DFT results

PdFe₂ (P6₃/mmc); EAM (force field); conventional cell volume (6 atoms) 78.50 Å³
MnTaO₄ (I4₁md); HSE; volume of the conventional unit cell 268.3 Å³; number of atoms in the cell 24
Hf₂WMo₃N₆ (P3m1); GGA-PBEsol; unit cell volume 124.5 Å³; number of atoms in the cell 12
Ba₂CaSnTe₄ (Pmc2₁); HSE; volume of the unit cell 614.4 Å³; number of formula units Z 2; volume per atom 38.40 Å³
ScHf₂N₃ (P3̄m1); GGA-PBEsol; cell volume (6 atoms) 67.82 Å³
CaCl2-type VO2 (Pnnm); PET-OMat-S (machine-learned potential) (remark: doubtful: it relaxed to a cell whose proportions differ from the given one's by over 8%); conventional cell volume (Z = 2) 61.81 Å³
Cs₂Na₃LiAs₂ (Pm); WC; unit-cell volume 251.2 Å³; number of atoms in the cell 8; volume per atom 31.40 Å³
Mg₃GaN₃ (P6₃/mmc); GGA-PBEsol; unit cell volume (Z = 2) 193.2 Å³
K₂CdZnSb₂ (Pmma); r²SCAN+rVV10; unit-cell volume 384.8 Å³; number of formula units Z 2
Ru3Al (Fm-3m); HSE; cell volume 220.7 Å³; number of formula units Z 4
Fe₂Co₂PtNi₃ (P4mm); GGA-PBE; volume of the conventional unit cell 94.45 Å³; number of atoms in the cell 8; volume per atom 11.81 Å³
FeSbO₄ (Cmmm); r²SCAN; unit cell volume 133.5 Å³; number of atoms in the cell 12
Ga2TeSe (P-6m2); PBE+D3(BJ); unit cell volume 217.3 Å³; number of atoms in the cell 8; volume per atom 27.17 Å³
TiNb2C2 (Immm); HSE; unit-cell volume (Z = 2) 127.1 Å³
NaBaTi2O6 (P4/mmm); GGA-PBEsol; unit cell volume (10 atoms) 120.3 Å³
MnNiTi₂O₆ (R3); rigid-ion Morse (force field) (remark: not the ground state); unit-cell volume (hexagonal axes, 30 atoms) 323.7 Å³
InTe (Fm3̄m); N12-SX; unit-cell volume 236.0 Å³; number of atoms in the cell 8
SbIO₆ (P312); r²SCAN+rVV10; unit cell volume 114.2 Å³; number of formula units Z 1
PdZnF₆ (R3̄); WC; volume of the unit cell (hexagonal axes) 288.7 Å³; number of formula units Z 3
wurtzite MgSe (P63mc); HSE06+D3; cell volume V (4 atoms) 101.0 Å³
Ta3VO10 (Pm); revPBE; unit-cell volume (Z = 1) 193.1 Å³; volume per atom 13.80 Å³
VWIrNi (Pmmm); MS0; cell volume V (4 atoms) 52.43 Å³; volume per atom 13.11 Å³
GaVC₂ (P3m1); GGA-PBEsol; unit-cell volume (8 atoms) 94.30 Å³
Hf₂O₂STe (P2₁); DFT-LDA; cell volume V 191.8 Å³; number of formula units Z 2
AgInBr4 (P21/c); PET-OMat-S+D3(BJ) (machine-learned potential); unit cell volume 345.4 Å³; number of formula units Z 2
AgCdGaTe3 (P1); MACE-MPA-0 (machine-learned potential); unit-cell volume (6 atoms) 201.2 Å³
gray Se; r²SCAN+D3(BJ); unit cell volume 81.00 Å³; number of atoms in the cell 3; volume per atom 27.00 Å³
Nb3Sn (P63/mmc); SevenNet-0 (machine-learned potential); unit-cell volume 153.5 Å³; number of atoms in the cell 8
NaPbSbTe₃ (Cc); r²SCAN+rVV10; unit cell volume 776.4 Å³; number of atoms in the cell 24; volume per atom 32.35 Å³
Ca₂VO₄ (I4/mmm); r²SCAN+U; cell volume (Z = 2) 168.8 Å³
Gd₂PbSe₄ (I4̄2d); PBE+U; cell volume V (28 atoms) 718.8 Å³
TaSi (Cmmm); DFT-LDA; cell volume V 60.77 Å³; number of atoms in the cell 4; volume per atom 15.19 Å³